DFT results

[GGA-PBEsol] Cr₅Mn (Cmmm) (remark: doubtful: two programs disagree under PBEsol): mean density of states in a window of roughly ±0.4 eV centred on EF = 1.013 states/eV per atom, maximum spin magnetic moment on a single atom = 0.517 μB
[r2SCAN+rVV10] R-3c Zr3O(0001) on P-3m1 MgCl2(0001) (remark: this method failed a lab check: work of separation): work of separation = 0.231 J/m^2
[r2SCAN+rVV10] Bi₆SiTe₁₀ (0001) surface (R3̄m), Te-terminated, with Bi, Te, Bi, Te, Te, Bi, Te and Si beneath: specific surface energy = 0.16 J/m^2
[r²SCAN] Sr₂Mg₁₂Au₇ (P6̄): resistivity × MFP, worst axis = 21.6 ×10⁻¹⁶ Ω m²